Computed values

h-BN (P63/mmc), C on B's site next to N on B's site by HSE06 -> pair binding energy (E$_{F}$ = E$_{v}$ + E$_{g}$/2, positive if bound) -0.21 eV, pair binding energy (neutral defects, positive if bound) 0.60 eV
α-Al$_{2}$O$_{3}$ (R-3c, No. 167), carbon replacing aluminum adjacent to chlorine replacing oxygen by r²SCAN (remark: C_Al–Cl_O can rearrange into a lower defect) -> pair binding energy (C$_\text{Al}^{+}$ + Cl$_\text{O}^{+}$ ⇌ (C$_\text{Al}$–Cl$_\text{O}$)$^{2+}$, positive if bound) 0.76 eV, pair binding energy (C$_\text{Al}^{0}$ + Cl$_\text{O}^{+}$ ⇌ (C$_\text{Al}$–Cl$_\text{O}$)$^{+}$, positive if bound) 1.46 eV, pair binding energy (C$_\text{Al}^{-}$ + Cl$_\text{O}^{+}$ ⇌ (C$_\text{Al}$–Cl$_\text{O}$)$^{0}$, positive if bound) 1.91 eV
rhombohedral LaAlO3 (R-3c), Hf on Al's site next to a vacancy of O by r²SCAN -> pair binding energy (Hf$_\text{Al}^{+}$ + V$_\text{O}^{2+}$ ⇌ (Hf$_\text{Al}$–V$_\text{O}$)$^{3+}$, positive if bound) -0.98 eV, pair binding energy (Hf$_\text{Al}^{+}$ + V$_\text{O}^{+}$ ⇌ (Hf$_\text{Al}$–V$_\text{O}$)$^{2+}$, positive if bound) -0.34 eV, pair binding energy (Hf$_\text{Al}^{+}$ + V$_\text{O}^{0}$ ⇌ (Hf$_\text{Al}$–V$_\text{O}$)$^{+}$, positive if bound) 0.08 eV
alpha-quartz SiO2 (P3221), Ga on Si's site next to interstitial Na by r²SCAN (remark: the host may rearrange around Ga_Si–Na_i(-2); Ga_Si–Na_i(-2) may not be converged; some electrons of Ga_Si–Na_i(-2) may be the host's own; the host may rearrange around Na_i(-1)) -> pair binding energy (Ga$_\text{Si}^{-}$ + Na$_\text{i}^{-}$ ⇌ (Ga$_\text{Si}$–Na$_\text{i}$)$^{2-}$, positive if bound) 0.52 eV
GaInO$_{4}$Zn (P2/m, No. 10), tin replacing gallium adjacent to the zinc vacancy, ordered alloy by HSE06 (remark: the host may rearrange around Sn_Ga–v_Zn(+2); a lower state of Sn_Ga–v_Zn(+2) may be missing; the host may rearrange around v_Zn(+1); a lower state of v_Zn(+1) may be missing) -> pair binding energy (p-type limit, E$_{F}$ = E$_{v}$, positive if bound) 0.27 eV
cuprite Cu$_{2}$O, chlorine replacing oxygen adjacent to magnesium replacing copper by HSE06 (remark: Cl_O–Mg_Cu can rearrange into a lower defect; the host may rearrange around Cl_O(-1)) -> pair binding energy (Cl$_\text{O}^{-}$ + Mg$_\text{Cu}^{0}$ ⇌ (Cl$_\text{O}$–Mg$_\text{Cu}$)$^{-}$, positive if bound) 0.72 eV
β-Ga$_{2}$O$_{3}$, carbon replacing oxygen adjacent to magnesium replacing gallium by r²SCAN (remark: the host may rearrange around C_O–Mg_Ga(+1); the host may rearrange around C_O(+2)) -> pair binding energy (C$_\text{O}^{2+}$ + Mg$_\text{Ga}^{-}$ ⇌ (C$_\text{O}$–Mg$_\text{Ga}$)$^{+}$, positive if bound) 0.87 eV
monoclinic HfO2 (P21/c), N on O's site next to Sc on Hf's site by HSE06 (remark: the host may rearrange around N_O(+3)) -> pair binding energy (N$_\text{O}^{3+}$ + Sc$_\text{Hf}^{-}$ ⇌ (N$_\text{O}$–Sc$_\text{Hf}$)$^{2+}$, positive if bound) 1.28 eV
zinc-blende Si$_{0.5}$Ge$_{0.5}$, boron replacing silicon adjacent to the germanium vacancy, ordered alloy by r²SCAN (remark: B_Si–v_Ge(-1) can rearrange into a lower defect; B_Si(-1) can rearrange into a lower defect; v_Ge(0) can rearrange into a lower defect) -> pair binding energy (B$_\text{Si}^{-}$ + V$_\text{Ge}^{0}$ ⇌ (B$_\text{Si}$–V$_\text{Ge}$)$^{-}$, positive if bound) 0.15 eV
AlN, magnesium replacing aluminum adjacent to the aluminum vacancy by r²SCAN (remark: Mg_Al–v_Al can rearrange into a lower defect; v_Al can rearrange into a lower defect) -> pair binding energy (Mg$_\text{Al}^{-}$ + V$_\text{Al}^{+}$ ⇌ (Mg$_\text{Al}$–V$_\text{Al}$)$^{0}$, positive if bound) 0.47 eV, pair binding energy (Mg$_\text{Al}^{-}$ + V$_\text{Al}^{0}$ ⇌ (Mg$_\text{Al}$–V$_\text{Al}$)$^{-}$, positive if bound) -0.05 eV, pair binding energy (Mg$_\text{Al}^{-}$ + V$_\text{Al}^{-}$ ⇌ (Mg$_\text{Al}$–V$_\text{Al}$)$^{2-}$, positive if bound) -0.37 eV, pair binding energy (Mg$_\text{Al}^{-}$ + V$_\text{Al}^{2-}$ ⇌ (Mg$_\text{Al}$–V$_\text{Al}$)$^{3-}$, positive if bound) -0.85 eV
CdTe, fluorine replacing tellurium adjacent to the cadmium vacancy by HSE06 -> pair binding energy (F$_\text{Te}^{+}$ + V$_\text{Cd}^{0}$ ⇌ (F$_\text{Te}$–V$_\text{Cd}$)$^{+}$, positive if bound) 0.69 eV, pair binding energy (F$_\text{Te}^{+}$ + V$_\text{Cd}^{2-}$ ⇌ (F$_\text{Te}$–V$_\text{Cd}$)$^{-}$, positive if bound) 1.10 eV
ordered Hf$_{0.5}$Zr$_{0.5}$O$_{2}$ (Pc, No. 7), lanthanum replacing hafnium adjacent to scandium replacing hafnium, ordered alloy by HSE06 (remark: the host may rearrange around La_Hf–Sc_Hf(+1); the host may rearrange around La_Hf(+1)) -> pair binding energy (La$_\text{Hf}^{+}$ + Sc$_\text{Hf}^{0}$ ⇌ (La$_\text{Hf}$–Sc$_\text{Hf}$)$^{+}$, positive if bound) 0.99 eV
A-La$_{2}$O$_{3}$, germanium replacing lanthanum adjacent to nitrogen replacing oxygen by HSE06 (remark: the host may rearrange around N_O(+2)) -> pair binding energy (Ge$_\text{La}^{+}$ + N$_\text{O}^{2+}$ ⇌ (Ge$_\text{La}$–N$_\text{O}$)$^{3+}$, positive if bound) 0.82 eV
diamond cubic Si (Fd-3m), In on Si's site next to Zn on Si's site by HSE06 -> pair binding energy (p-type limit, E$_{F}$ = E$_{v}$, positive if bound) 1.41 eV, pair binding energy (E$_{F}$ = E$_{v}$ + E$_{g}$/2, positive if bound) 1.03 eV, pair binding energy (n-type limit, E$_{F}$ = E$_{c}$, positive if bound) -0.06 eV, pair binding energy (neutral defects, positive if bound) 1.41 eV
2H-MoS$_{2}$ (P6$_{3}$/mmc, No. 194), fluorine replacing sulfur adjacent to rhenium replacing molybdenum by HSE06 (remark: the donor level of Re_Mo is probably too deep) -> pair binding energy (F$_\text{S}^{0}$ + Re$_\text{Mo}^{+}$ ⇌ (F$_\text{S}$–Re$_\text{Mo}$)$^{+}$, positive if bound) 0.06 eV, pair binding energy (F$_\text{S}^{0}$ + Re$_\text{Mo}^{0}$ ⇌ (F$_\text{S}$–Re$_\text{Mo}$)$^{0}$, positive if bound) 0.73 eV, pair binding energy (F$_\text{S}^{-}$ + Re$_\text{Mo}^{0}$ ⇌ (F$_\text{S}$–Re$_\text{Mo}$)$^{-}$, positive if bound) 0.70 eV
4H-CSi (P6$_{3}$mc, No. 186), beryllium replacing silicon adjacent to nitrogen replacing carbon by r²SCAN -> pair binding energy (Be$_\text{Si}^{-}$ + N$_\text{C}^{+}$ ⇌ (Be$_\text{Si}$–N$_\text{C}$)$^{0}$, positive if bound) 1.18 eV, pair binding energy (Be$_\text{Si}^{2-}$ + N$_\text{C}^{+}$ ⇌ (Be$_\text{Si}$–N$_\text{C}$)$^{-}$, positive if bound) 1.79 eV
hexagonal GeO$_{2}$, hafnium replacing germanium adjacent to the oxygen vacancy by r²SCAN -> pair binding energy (Hf$_\text{Ge}^{0}$ + V$_\text{O}^{2+}$ ⇌ (Hf$_\text{Ge}$–V$_\text{O}$)$^{2+}$, positive if bound) 1.02 eV, pair binding energy (Hf$_\text{Ge}^{0}$ + V$_\text{O}^{0}$ ⇌ (Hf$_\text{Ge}$–V$_\text{O}$)$^{0}$, positive if bound) -0.55 eV
anatase O$_{2}$Ti, fluorine replacing oxygen adjacent to niobium replacing titanium by HSE06 -> pair binding energy (Fermi level at the host's own trapped hole's level, positive if bound) -0.20 eV, pair binding energy (E$_{F}$ = E$_{v}$ + E$_{g}$/2, positive if bound) -0.20 eV, pair binding energy (n-type limit, E$_{F}$ = E$_{c}$, positive if bound) -0.20 eV, pair binding energy (neutral defects, positive if bound) -0.20 eV
beta-N$_{4}$Si$_{3}$, titanium replacing silicon adjacent to hydrogen at an interstitial site by HSE06 -> pair binding energy (Ti$_\text{Si}^{0}$ + H$_\text{i}^{+}$ ⇌ (Ti$_\text{Si}$–H$_\text{i}$)$^{+}$, positive if bound) 0.07 eV, pair binding energy (Ti$_\text{Si}^{-}$ + H$_\text{i}^{+}$ ⇌ (Ti$_\text{Si}$–H$_\text{i}$)$^{0}$, positive if bound) 0.90 eV, pair binding energy (Ti$_\text{Si}^{0}$ + H$_\text{i}^{-}$ ⇌ (Ti$_\text{Si}$–H$_\text{i}$)$^{-}$, positive if bound) 0.96 eV, pair binding energy (Ti$_\text{Si}^{-}$ + H$_\text{i}^{-}$ ⇌ (Ti$_\text{Si}$–H$_\text{i}$)$^{2-}$, positive if bound) -0.02 eV
cubic O$_{3}$Y$_{2}$, germanium replacing yttrium adjacent to the oxygen vacancy by HSE06 (remark: some electrons of Ge_Y(-3) may be the host's own) -> pair binding energy (Ge$_\text{Y}^{3-}$ + V$_\text{O}^{0}$ ⇌ (Ge$_\text{Y}$–V$_\text{O}$)$^{3-}$, positive if bound) 1.88 eV
diamond-cubic Ge (Fd-3m), B on Ge's site next to interstitial O by HSE06 -> pair binding energy (p-type limit, E$_{F}$ = E$_{v}$, positive if bound) 0.99 eV, pair binding energy (E$_{F}$ = E$_{v}$ + E$_{g}$/2, positive if bound) 0.99 eV, pair binding energy (n-type limit, E$_{F}$ = E$_{c}$, positive if bound) 0.99 eV, pair binding energy (neutral defects, positive if bound) 0.99 eV
GaN, scandium replacing gallium adjacent to a gallium interstitial by HSE06 (remark: the host may rearrange around Sc_Ga–Ga_i(-1)) -> pair binding energy (n-type limit, E$_{F}$ = E$_{c}$, positive if bound) 0.80 eV
monoclinic O$_{2}$Zr, gallium replacing zirconium adjacent to yttrium replacing zirconium by PBE0 -> pair binding energy (Ga$_\text{Zr}^{-}$ + Y$_\text{Zr}^{-}$ ⇌ (Ga$_\text{Zr}$–Y$_\text{Zr}$)$^{2-}$, positive if bound) 0.03 eV
cubic diamond (C), substitutional oxygen adjacent to substitutional tin by HSE06 -> pair binding energy (O$_\text{C}^{2+}$ + Sn$_\text{C}^{0}$ ⇌ (O$_\text{C}$–Sn$_\text{C}$)$^{2+}$, positive if bound) 2.78 eV, pair binding energy (O$_\text{C}^{+}$ + Sn$_\text{C}^{0}$ ⇌ (O$_\text{C}$–Sn$_\text{C}$)$^{+}$, positive if bound) 3.07 eV, pair binding energy (O$_\text{C}^{0}$ + Sn$_\text{C}^{0}$ ⇌ (O$_\text{C}$–Sn$_\text{C}$)$^{0}$, positive if bound) 3.57 eV, pair binding energy (O$_\text{C}^{-}$ + Sn$_\text{C}^{0}$ ⇌ (O$_\text{C}$–Sn$_\text{C}$)$^{-}$, positive if bound) 4.23 eV, pair binding energy (O$_\text{C}^{2-}$ + Sn$_\text{C}^{0}$ ⇌ (O$_\text{C}$–Sn$_\text{C}$)$^{2-}$, positive if bound) 5.06 eV